Computed values

tetragonal LaOF [P4/nmm], Mg on La's site
functional: r²SCAN with HSE06 band edges
remark: further charges may be stable
(0/-1) CTL above the VBM: 1.26 eV
(0/-1) CTL below the CBM: 5.10 eV

As2Ca2Mg [Cmc2_1], Vac_Ca center, site 4a at 0 0.03 0
functional: r²SCAN+rVV10 with HSE06 band edges
remark: further charges may be stable
(+2/-1) CTL above the VBM: 0.10 eV
(+2/-1) CTL below the CBM: 1.79 eV
(-1/-2) CTL above the VBM: 0.16 eV
(-1/-2) CTL below the CBM: 1.74 eV

monoclinic O2Zr, Ti_Zr center
functional: PBE0
remark: the host may rearrange around Ti_Zr(+2)
(+2/+1) CTL above the VBM: 0.61 eV

ordered Mg0.5Cd0.5Te [I-42d], Vac_Cd center
functional: HSE
(+2/0) CTL above the VBM: 0.59 eV
(+2/0) CTL below the CBM: 1.86 eV
(0/-1) CTL above the VBM: 0.78 eV
(0/-1) CTL below the CBM: 1.67 eV
(-1/-2) CTL above the VBM: 0.88 eV
(-1/-2) CTL below the CBM: 1.57 eV

Al17N3O21 [P1], Vac_O center, site 1a at 0.84 0.58 0.82
functional: DD-RSH-CAM
remark: further charges may be stable
(+2/+1) CTL above the VBM: 3.40 eV
(+2/+1) CTL below the CBM: 4.13 eV
(+1/0) CTL above the VBM: 3.87 eV
(+1/0) CTL below the CBM: 3.66 eV

AgGaSeTe [Cc], Vac_Se center
functional: HSE
(+2/0) CTL above the VBM: 0.39 eV
(+2/0) CTL below the CBM: 0.90 eV
(0/-1) CTL above the VBM: 0.81 eV
(0/-1) CTL below the CBM: 0.48 eV
(-1/-2) CTL above the VBM: 1.14 eV
(-1/-2) CTL below the CBM: 0.15 eV

alpha-Zn2V2O7 [C2/c], Zn on V's site
functional: r²SCAN with HSE06 band edges
remark: further charges may be stable
(-2/-3) CTL above the VBM: 2.70 eV
(-2/-3) CTL below the CBM: 1.33 eV

amorphous La2Si2O7, Si vacancy, mean over sites
functional: r²SCAN
remark: the same calculation in HSE06 failed its lab check; a learned potential made the glass
(-2/-3) CTL above the VBM: 2.26 eV
(-3/-4) CTL above the VBM: 1.55 eV
(-2/-4) CTL above the VBM: 1.91 eV

ordered AgBSe0.5S1.5 [C2], Vac_Ag center
functional: r²SCAN with HSE06 band edges
(0/-1) CTL above the VBM: 0.18 eV
(0/-1) CTL below the CBM: 2.56 eV

zinc-blende GeSi [F-43m], Zn on Si's site
functional: r²SCAN with HSE06 band edges
remark: further charges may be stable
(0/-1) CTL above the VBM: 0.23 eV
(0/-1) CTL below the CBM: 0.87 eV
(-1/-2) CTL above the VBM: 0.48 eV
(-1/-2) CTL below the CBM: 0.62 eV

glassy In40O60 (at.%), N_i center, mean over sites
functional: HSE
remark: this method failed its lab check; a learned potential made the glass; often metastable
(-1/-3) CTL above the VBM: 2.60 eV
(-1/-3) CTL below the CBM: -0.50 eV

Ge2S4Si [P2_1/c], Vac_S center, site 4e at 0.25 0.54 0.41
functional: r²SCAN+rVV10 with HSE06 band edges
remark: further charges may be stable
(+2/0) CTL above the VBM: 0.98 eV
(+2/0) CTL below the CBM: 2.06 eV